Simulation summary

At the PET-OMAD-S (machine-learned potential) level, TaAs2 in I4/mmm shows a softest optical mode frequency at q = 0 (negative if unstable) of 136.3 1/cm, a mean linear expansion coefficient α at 300 K of 11.88 ppm/K, a basal-plane linear expansion coefficient α_⊥ at 300 K of 10.68 ppm/K, a linear thermal expansion coefficient parallel to the c axis at 300 K of 14.28 ppm/K, a heat-capacity-weighted average of the mode Grüneisen parameters at 300 K of 2.123 and an isobaric heat capacity C_p at T = 300 K of 73.47 J/(mol K).
According to PBEsol, CSiGe2 in P-4m2 has a softest optical mode frequency at q = 0 (negative if unstable) of 120.8 1/cm, a mean linear expansion coefficient α at 300 K of 4.560 ppm/K, a heat-capacity-weighted average of the mode Grüneisen parameters at 300 K of 0.741, an isobaric heat capacity C_p at T = 300 K of 80.36 J/(mol K) and an entropy at 298.15 K of 86.44 J/(mol K).
At the PBEsol level, Al2IrLi in Fm-3m shows a softest optical mode frequency at q = 0 (negative if unstable) of 210.8 1/cm, a mean linear expansion coefficient α at 300 K of 10.18 ppm/K, a heat-capacity-weighted average of the mode Grüneisen parameters at 300 K of 1.667, an isobaric heat capacity C_p at T = 300 K of 87.88 J/(mol K) and an entropy at 298.15 K of 98.72 J/(mol K).
At the PET-OMAD-S (machine-learned potential) level, Mo2Nb in I4/mmm shows a softest optical mode frequency at q = 0 (negative if unstable) of 185.5 1/cm, a mean linear expansion coefficient α at 300 K of 5.351 ppm/K, a basal-plane linear expansion coefficient α_⊥ at 300 K of 5.269 ppm/K, a linear thermal expansion coefficient parallel to the c axis at 300 K of 5.516 ppm/K, a heat-capacity-weighted average of the mode Grüneisen parameters at 300 K of 1.489 and an isobaric heat capacity C_p at T = 300 K of 70.14 J/(mol K).